DFT results

trigonal CdHgMn2S4 in P3m1 | r2SCAN (remark: not the ground state) | unit cell volume 191.6 Å³ | number of atoms in the cell 8
orthorhombic Li2RhP2 in Cmc21 | r2SCAN | unit cell volume (Z = 4) 294.8 Å³
hexagonal SmCuPb in P63mc | r2SCAN | unit cell volume 139.6 Å³ | number of formula units Z 2
tetragonal Ta8Sb in I4/mmm | PET-OMat-S (machine-learned potential) | unit cell volume (18 atoms) 335.7 Å³
monoclinic TlCu(SeO4)(OH) in P21/m | r2SCAN | unit cell volume (18 atoms) 247.1 Å³
GeS2 in Cmc21 | LDA | unit cell volume 221.9 Å³ | number of formula units Z 4 | volume per atom 18.49 Å³
Na4MnO4 in P-1 | r2SCAN | unit cell volume (Z = 2) 237.1 Å³ | volume per atom 13.17 Å³
PaHO in F-43m | r2SCAN | unit cell volume (Z = 4) 154.6 Å³
tetragonal TaWAl4 in P4/mmm | r2SCAN | unit cell volume (6 atoms) 94.25 Å³
tetragonal AlGaP2 in P-4m2 | GFN1-xTB (tight binding) | unit cell volume 87.67 Å³ | number of formula units Z 1 | volume per atom 21.92 Å³
Cd2ZrO4 in P4322 | r2SCAN | unit cell volume (Z = 4) 402.4 Å³ | volume per atom 14.37 Å³
Zn2TaN3 in Cmc21 | HSE06 | unit cell volume 304.8 Å³ | number of atoms in the cell 24
orthorhombic CuAl5 in Pmmm | PBEsol | unit cell volume 91.42 Å³ | number of formula units Z 1
monoclinic HfSnS4 in Cm | rVV10 | unit cell volume 280.5 Å³ | number of formula units Z 2
diamond-cubic germanium in Fd-3m | SevenNet-0 (machine-learned potential) | unit cell volume (8 atoms) 190.2 Å³
H3SeBr in R3m | LDA (remark: doubtful: it relaxed to a cell whose proportions differ from the given one's by over 8%) | unit cell volume (hexagonal axes) 221.8 Å³ | number of atoms in the cell 15